compound & symmetry & theory & result \\
\hline
Sc2Rh2Zn15 & #166 & r2SCAN & interband ε2 (0.5 eV) 165; interband ε2 (0.75 eV) 91; interband ε2 (1 eV) 59; interband ε2 (1.25 eV) 36; interband ε2 (1.5 eV) 24; interband ε2 (2 eV) 16 \\
CaCrGe3 & #194 & r2SCAN & interband ε2 (0.5 eV) 9.2; interband ε2 (0.75 eV) 9.1; interband ε2 (1 eV) 7.9; interband ε2 (1.25 eV) 16; interband ε2 (1.5 eV) 27; interband ε2 (2 eV) 28 \\
Ti10GaSb6 & P-31m & r2SCAN & interband ε2 (3 eV) 11; interband ε2 (5 eV) 12 \\
Ca3Ni4Cu4 & #217 & r2SCAN & interband ε2 (3 eV) 8.6; interband ε2 (5 eV) 4.9 \\
NdCu9Al2 & #141 & r2SCAN & interband ε2 (0.5 eV) 176; interband ε2 (0.75 eV) 72; interband ε2 (1 eV) 43; interband ε2 (1.25 eV) 22; interband ε2 (1.5 eV) 13; interband ε2 (2 eV) 8.9 \\
Ta4WRh & #123 & r2SCAN & interband ε2 (0.5 eV) 63; interband ε2 (0.75 eV) 61; interband ε2 (1 eV) 46; interband ε2 (1.25 eV) 43; interband ε2 (1.5 eV) 35; interband ε2 (2 eV) 26 \\
Ba2Pd6Sb & C2/m & r2SCAN & interband ε2 (0.5 eV) 52; interband ε2 (0.75 eV) 26; interband ε2 (1 eV) 21; interband ε2 (1.25 eV) 19; interband ε2 (1.5 eV) 16; interband ε2 (2 eV) 13 \\
Sc2CoPt & #123 & r2SCAN & interband ε2 (3 eV) 13; interband ε2 (5 eV) 11 \\
ScZrPd2 & P4/mmm & r2SCAN & interband ε2 (3 eV) 5.7; interband ε2 (5 eV) 13 \\
ZrNiIn & #51 & r2SCAN & interband ε2 (3 eV) 18; interband ε2 (5 eV) 9.5 \\
RhPd2Cu & #123 & r2SCAN & interband ε2 (3 eV) 12; interband ε2 (5 eV) 5.0 \\
MgPd4P2 & Cmmm & r2SCAN & interband ε2 (3 eV) 11; interband ε2 (5 eV) 5.6 \\
BaPd6In6 & #71 & r2SCAN & interband ε2 (0.5 eV) 124; interband ε2 (0.75 eV) 52; interband ε2 (1 eV) 34; interband ε2 (1.25 eV) 24; interband ε2 (1.5 eV) 19; interband ε2 (2 eV) 16 \\
ordered Hf0.5Zr1.5Zn & #123 & r2SCAN & interband ε2 (3 eV) 15; interband ε2 (5 eV) 8.7 \\
Sr2MgIr2Ga & #72 & r2SCAN & interband ε2 (3 eV) 12; interband ε2 (5 eV) 3.3 \\
Mg3IrSi3 & #12 & r2SCAN & interband ε2 (0.5 eV) 39; interband ε2 (0.75 eV) 31; interband ε2 (1 eV) 24; interband ε2 (1.25 eV) 19; interband ε2 (1.5 eV) 18; interband ε2 (2 eV) 18 \\
Pd4AuSe8 & #216 & r2SCAN & interband ε2 (3 eV) 14; interband ε2 (5 eV) 3.9 \\
BaPt3As & #63 & r2SCAN & interband ε2 (0.5 eV) 37; interband ε2 (0.75 eV) 31; interband ε2 (1 eV) 30; interband ε2 (1.25 eV) 21; interband ε2 (1.5 eV) 19; interband ε2 (2 eV) 16 \\
Sc4Hf3ZrN8 & R-3m & r2SCAN & interband ε2 (0.5 eV) 1.8; interband ε2 (0.75 eV) 1.6; interband ε2 (1 eV) 1.5; interband ε2 (1.25 eV) 0.97; interband ε2 (1.5 eV) 0.64; interband ε2 (2 eV) 0.29 \\
Ca2Ir3ZnAl4 & #115 & r2SCAN & interband ε2 (0.5 eV) 97; interband ε2 (0.75 eV) 64; interband ε2 (1 eV) 47; interband ε2 (1.25 eV) 32; interband ε2 (1.5 eV) 24; interband ε2 (2 eV) 15 \\
NiRhSi & #62 & r2SCAN & interband ε2 (3 eV) 15; interband ε2 (5 eV) 7.9 \\
Ag6GaSb & #123 & r2SCAN & interband ε2 (0.5 eV) 115; interband ε2 (0.75 eV) 67; interband ε2 (1 eV) 26; interband ε2 (1.25 eV) 16; interband ε2 (1.5 eV) 13; interband ε2 (2 eV) 11 \\
Sr2Pd3CuSi4 & #115 & r2SCAN & interband ε2 (0.5 eV) 57; interband ε2 (0.75 eV) 48; interband ε2 (1 eV) 30; interband ε2 (1.25 eV) 23; interband ε2 (1.5 eV) 17; interband ε2 (2 eV) 9.4 \\
La4N2S & #12 & r2SCAN & interband ε2 (0.5 eV) 34; interband ε2 (0.75 eV) 22; interband ε2 (1 eV) 20; interband ε2 (1.25 eV) 16; interband ε2 (1.5 eV) 9.9; interband ε2 (2 eV) 5.2 \\
FeAu5 & P-62m & r2SCAN & interband ε2 (0.5 eV) 58; interband ε2 (0.75 eV) 34; interband ε2 (1 eV) 26; interband ε2 (1.25 eV) 18; interband ε2 (1.5 eV) 16; interband ε2 (2 eV) 13 \\
YRh4In3 & #166 & r2SCAN & interband ε2 (0.5 eV) 38; interband ε2 (0.75 eV) 29; interband ε2 (1 eV) 24; interband ε2 (1.25 eV) 23; interband ε2 (1.5 eV) 23; interband ε2 (2 eV) 17 \\
HoCu2Ge2 & #139 & r2SCAN & interband ε2 (3 eV) 13; interband ε2 (5 eV) 10 \\
SrPt2Sn2 & P4/nmm & r2SCAN & interband ε2 (3 eV) 5.3; interband ε2 (5 eV) 6.5 \\
YZr2Pd9 & #123 & r2SCAN & interband ε2 (3 eV) 18; interband ε2 (5 eV) 9.2 \\
Mg3Ir2Al & Fd-3m & r2SCAN & interband ε2 (0.5 eV) 49; interband ε2 (0.75 eV) 34; interband ε2 (1 eV) 29; interband ε2 (1.25 eV) 26; interband ε2 (1.5 eV) 28; interband ε2 (2 eV) 20 \\
Mg2Pd8Sb & #71 & r2SCAN & interband ε2 (0.5 eV) 67; interband ε2 (0.75 eV) 49; interband ε2 (1 eV) 38; interband ε2 (1.25 eV) 32; interband ε2 (1.5 eV) 26; interband ε2 (2 eV) 16 \\
Sr3Pd20P6 & #225 & r2SCAN & interband ε2 (0.5 eV) 86; interband ε2 (0.75 eV) 47; interband ε2 (1 eV) 34; interband ε2 (1.25 eV) 21; interband ε2 (1.5 eV) 20; interband ε2 (2 eV) 14 \\